Simulation summary

[r2SCAN meta-GGA] orthorhombic Mg2AgZn (Pmmm) (remark: metallic, and in good metals electrons carry most of the heat): bulk modulus divided by modulus of rigidity = 2.29, longitudinal sound velocity = 4.41 km s⁻¹, S-wave velocity VS = 2.32 km s⁻¹, average sound velocity = 2.59 km s⁻¹, TD = 296 K, minimum lattice thermal conductivity κ_min = 0.74 W/m·K